formula  symmetry  system  method  remark  result
CdTiTeO6  P312  on the lattice of MgTiTeO6  HSE06+BSE  -  lowest direct exciton binding energy 0.675 eV; E_X (lowest bright state) 3.615 eV; BSE refractive index at 589 nm 2.199
LaPdGaN  P4/nmm  -  r²SCAN  -  Ga 4s electron count per atom (filled states) 1.1; mean energy of the filled gallium 4s states measured from the Fermi level -6.53 eV; Ga 4p electron count per atom (filled states) 1.8; mean energy of the filled gallium 4p states measured from the Fermi level -3.19 eV; N 2p electron count per atom (filled states) 4.0; mean energy of the filled nitrogen 2p states measured from the Fermi level -3.24 eV
AgInTeS  Cc  -  HSE  -  theoretical direct band gap 1.15 eV; theoretical fundamental gap including spin–orbit effects 1.07 eV; theoretical smallest same-k valence-to-conduction gap with SOC 1.07 eV
rocksalt yttrium monoarsenide  -  -  r²SCAN  -  Raman efficiency of the strongest peak 0 ×10⁻⁹ per cm per sr; differential Raman cross section per unit volume summed over all lines 0 ×10⁻⁹ per cm per sr
RbCdIrBr₄Cl₂  C2  -  rSCAN  -  theoretical band gap E_g 2.24 eV
Nb₉Mo₇ intermetallic  Pm3̄m  -  r²SCAN  -  Nb 4d electron count per atom (filled states) 4.2; mean energy of the filled niobium 4d states measured from the Fermi level -1.99 eV; Mo 4d electron count per atom (filled states) 5.3; mean energy of the filled molybdenum 4d states measured from the Fermi level -1.95 eV
Sr₂CaSbBr₂Cl  P4/mmm  -  r²SCAN  -  ΔE_f -2.11 eV per atom
C₁₇H₁₇NO₂S  P1̄  -  r2SCAN+rVV10  -  nearest-neighbour bond length d(C–H) 1.08 angstrom; C–C nearest-neighbor distance 1.36 angstrom; nearest-neighbour bond length d(C–N) 1.42 angstrom; nearest-neighbour bond length d(O–S) 1.43 angstrom
RbEr₂Cu₃S₅ (rubidium erbium copper sulfide)  Cmcm  (001) surface plane, outermost layer RbCuS, subsurface S, from the bulk band edges  r²SCAN  4f levels left out  surface IP 3.84 eV
hafnium zirconate  Pc  Y–Ta complex (Y_Hf–Ta_Hf), an ordered alloy  HSE  -  (0/+) charge transition level above the VBM 0.41 eV; (0/+) charge transition level below the CBM 5.17 eV; (−/0) charge transition level above the VBM 4.83 eV; (−/0) charge transition level below the CBM 0.75 eV
Ag₂InGaTe₄ (silver indium gallium telluride)  I4̄  -  r²SCAN  -  crystal density 5.84 g/cm3; E_hull (compound itself excluded from the hull) 2 meV/atom; cohesion energy 2.86 eV per atom
Y₃CoBi intermetallic  P2₁/m  -  r2SCAN+rVV10  -  total DOS at the Fermi energy calculated with SOC 0.74 per eV per atom
C₅H₆BrClN₄  C2/c  -  r2SCAN+rVV10  -  average C Bader charge 0.78 e; average H Bader charge 0.26 e; average N Bader charge -1.30 e; average Br Bader charge -0.03 e; average Cl Bader charge -0.23 e
BaSr₂As₂ (barium strontium arsenide)  P3̄m1  -  r2SCAN+rVV10 shifted to the HSE06 gap  -  ordinary refractive index at 589 nm 3.08; refractive index along the c axis at 589 nm 3.07
YSc₂MgGa₄ intermetallic  R3̄m  -  r²SCAN  -  Y 4d electron count per atom (filled states) 2.3; mean energy of the filled yttrium 4d states measured from the Fermi level -2.39 eV; Sc 3d electron count per atom (filled states) 1.9; mean energy of the filled scandium 3d states measured from the Fermi level -2.01 eV; Ga 4s electron count per atom (filled states) 1.3; mean energy of the filled gallium 4s states measured from the Fermi level -6.49 eV
LaSeF (101̄0) with a Pd (100) overlayer  -  -  r2SCAN+rVV10  -  minimum distance across the interface d_min 2.28 angstrom; interfacial dipole shift 0.68 eV
MgZnLa2Al2  Immm  -  HSE  -  D(E) averaged from about 0.2 eV below to about 0.2 eV above E_F 0.742 states/eV per atom; G_VRH 32.59 GPa; E_VRH 79.51 GPa; ν_H 0.220; polycrystalline longitudinal sound velocity 4.446 km/s; aggregate shear-wave velocity V_S 2.664 km/s
Zn2SiAs3  Cm  -  GGA-PBEsol  doubtful: it relaxed to a cell whose proportions differ from the given one's by over 8%  D(E) averaged from about 0.2 eV below to about 0.2 eV above E_F 0.179 states/eV per atom
germanium diphosphide  Pbam  Ge monovacancy (V_Ge), site 4h at 0.2 0.77 0.5, in the growth that favours it most  r2SCAN+rVV10 with HSE06 band edges  further charges may be stable  defect formation energy E^f for a mid-gap Fermi level 1.08 eV
Cu2Au2Ga  Cmc21  -  r²SCAN  -  V_zz at the Ga nucleus 5.02 ×10²¹ V/m²; gallium electric field gradient (EFG) asymmetry parameter 0.54; modulus of the gallium nuclear quadrupole coupling e²Qq/h 20.8 MHz; position of the highest-frequency peak in the gallium NQR spectrum 10.9 MHz
Li₂HgSiS₂Se₂  Fmm2  -  SevenNet-0+D3(BJ) (machine-learned potential)  without LO-TO splitting  highest phonon wavenumber at q = 0 (without LO–TO splitting) 463 cm⁻¹
Ta₂ZrMoC₄ (tantalum zirconium molybdenum carbide)  Pmmm  -  GGA-PBEsol  -  volume per atom 11.1 Å^3/atom
La₈Ni₂C (lanthanum nickel carbide)  C2/m  -  r²SCAN  -  elastic tensor component C46 0.0 GPa
Y₄IrCu₃ intermetallic  Im3̄m  -  r²SCAN  -  crystal density 7.50 g/cm3; E_hull (compound itself excluded from the hull) 32 meV/atom; cohesion energy 4.82 eV per atom; density of states at the Fermi energy 0.68 per eV per atom